Simulation summary

At the DFT (r2SCAN) level, ScIr$_3$ in I4/mmm shows a CIELAB lightness of 82, a CIELAB a* of 1, a CIELAB b* of 3 and a CIELAB chroma C* of 4.

According to r2SCAN+U, Ag$_3$CuRh$_2$O$_6$ in C2/m has a μ_0M_s of 0.16 T and a spin polarization at the Fermi level of -91 %.

At the hybrid DFT (HSE06) level, CB electrons in NdPdAs in P6$_3$/mmc shows a S (900 K, doping 1e+18 cm⁻³) of -12 μV/K, a S (900 K, doping 1e+19 cm⁻³) of -13 μV/K, a S (900 K, doping 1e+20 cm⁻³) of -17 μV/K and a S (900 K, doping 1e+21 cm⁻³) of -47 μV/K.

According to r2SCAN+rVV10, TlPtH2Cl8 in C2/m has a magnetic moment of 0.00 Bohr magnetons per atom.

According to DFT (r2SCAN), Zr$_3$NbC$_2$N$_2$ in R$\bar{3}$m has a density of states N(E) averaged over approximately E$_F$ ± 0.2 eV of 0.299 states/eV per atom.

At the r2SCAN+rVV10 level, Rb$_3$LaTm$_2$S$_6$ in C2/m shows a formation enthalpy of -2.17 eV per atom.

According to DFT (LDA), Ni$_2$AuAl in F$\bar{4}$3m (on the lattice of Ni2AuSn) has a density of states N(E) averaged over approximately E$_F$ ± 0.2 eV of 0.675 states/eV per atom, a Fermi velocity averaged over the Fermi surface of 4.963 10⁵ m/s and a maximum atom-resolved spin moment of 0.000 Bohr magnetons.

According to DFT (r2SCAN), Bi$_2$CuTaO$_6$ in P2$_1$/c has an electron effective mass m$_e$* at 12° from c of 0.43 mₑ, an electron effective mass along [010] of 0.49 mₑ and an electron effective mass m* along a direction tilted 12° from the reciprocal axis a* of 1.3 mₑ.